Formula  Symmetry  Theory  Spin moment at the Gd site [Bohr magnetons]
CsGdHgSe3  Cmcm  rVV10  6.88